Calculated properties

According to PBEsol+U, cobalt pyrophosphate (P-1) has a high-frequency dielectric constant ε∞ of 3.55, an ionic dielectric constant ε_ion of 6.59, an optical refractive index of 1.88, a double refraction of 0.044, a normal-incidence reflectivity from ε∞ of 0.094 and an optical polarizability of 13.0 Å³ per formula unit.

At the r2SCAN meta-GGA level, the (22-1) surface of Fe9Ge (C2) shows a surface energy per unit area of 2.13 J/m2.